compound  space group  functional  result
tetragonal CaLaAlO₄  I4mm  MACE-MPA-0 (machine-learned potential)  unit cell volume (Z = 2) 172.1 Å³; volume per atom 12.29 Å³
monoclinic LaNdAsTe  P2₁/m  GGA-PBE  unit cell volume 246.6 Å³; number of formula units Z 2